* PtAs2 (platinum diarsenide) in No. 205: rev-vdW-DF2 unit cell volume 219.7 Å³, number of atoms in the cell 12
* CuSn4 in No. 68: PET-OMat-S (machine-learned potential) unit cell volume 500.5 Å³, number of atoms in the cell 20
* Rb3IrO4 in I4/mmm: DFT-PBE volume of the conventional unit cell (16 atoms) 335.2 Å³
* V3(BO3)2 in No. 58: r²SCAN+U unit cell volume 218.9 Å³, number of formula units Z 2, volume per atom 9.950 Å³
* wurtzite gallium antimonide in No. 186: revPBE volume of the conventional unit cell 125.4 Å³, number of formula units Z 2, volume per atom 31.34 Å³
* BaSrZr2O6 in No. 38: DFT-PBEsol cell volume 287.8 Å³, number of atoms in the cell 20
* Be16C3N7 in No. 166: DFT-r2SCAN unit cell volume (hexagonal axes) 535.9 Å³, number of atoms in the cell 78, volume per atom 6.870 Å³
* AgCuIn2 in No. 187: PET-OMat-S (machine-learned potential) unit cell volume 79.08 Å³, number of formula units Z 1, volume per atom 19.77 Å³
* rock-salt CdS in Fm-3m: SevenNet-l3i5 (machine-learned potential) volume of the conventional unit cell (Z = 4) 166.9 Å³
* PbSi3O8 in No. 71: DFT-PBEsol unit cell volume (24 atoms) 224.3 Å³
* Sr2Ca3Sn4 in P21/c: DFT-r2SCAN cell volume V (Z = 2) 590.0 Å³, volume per atom 32.78 Å³
* Hf2SiN4 in P-3m1: TPSS unit-cell volume (Z = 1) 93.68 Å³
* CdAl3Sb5 in No. 1: r²SCAN+rVV10 volume of the unit cell (Z = 1) 242.6 Å³, volume per atom 26.96 Å³
* RhPd4Zn5 in P4/mmm: vdW-DF2 volume of the unit cell (Z = 1) 157.6 Å³, volume per atom 15.76 Å³
* Zr2NiGe in P21/m: DFT-r2SCAN unit cell volume 143.3 Å³, number of formula units Z 2
* V3Cr4 in No. 160: DFT-r2SCAN conventional cell volume (hexagonal axes) 252.4 Å³, number of formula units Z 3, volume per atom 12.02 Å³
* Ca2HfSe4 in No. 139: MACE-MPA-0 (machine-learned potential) unit cell volume (Z = 2) 393.1 Å³
* CsNaThF6 in F-43m: DFT-HSE06 unit cell volume 780.5 Å³, number of atoms in the cell 36
* Li3AsO4 in Pmn21: DFT-r2SCAN unit cell volume (Z = 2) 166.7 Å³
* LiNbOsSn in No. 216: mBEEF volume of the unit cell 246.4 Å³, number of atoms in the cell 16, volume per atom 15.40 Å³
* Ta3NbW2 in No. 123: DFT-HSE06 cell volume V 103.1 Å³, number of atoms in the cell 6
* Mg4Ag3Ga in No. 123: SevenNet-l3i5 (machine-learned potential) volume of the unit cell 150.2 Å³, number of atoms in the cell 8
* HfSnSe4 in Cmmm: DFT-PBE cell volume (12 atoms) 330.2 Å³
* Hf2TiN3 in No. 164: CHGNet 0.3.0 (machine-learned potential) volume of the unit cell 66.27 Å³, number of formula units Z 1
* Sc2Pd3Si2 in Pbam: DFT-r2SCAN cell volume V (14 atoms) 225.5 Å³
* Cs4Au6S5 in No. 157: DFT-PBE unit cell volume 544.1 Å³, number of formula units Z 1, volume per atom 36.27 Å³
* Mo2IrRh in No. 123: DFT-r2SCAN conventional cell volume 58.47 Å³, number of formula units Z 1
* Au2ScRuO6 in P-1: DFT-r2SCAN unit cell volume (20 atoms) 266.8 Å³
* Nb2V2PdIn in No. 35: DFT-PBEsol unit cell volume (24 atoms) 382.5 Å³
* Zn15In2O18 in Amm2: DFT-r2SCAN cell volume V (70 atoms) 833.7 Å³
* Mg4HfSnO8 in No. 12: MACE-MPA-0 (machine-learned potential) conventional cell volume 336.3 Å³, number of atoms in the cell 28
* RbYbO2 in R-3m: DFT-r2SCAN volume of the conventional unit cell (hexagonal axes, 12 atoms) 197.0 Å³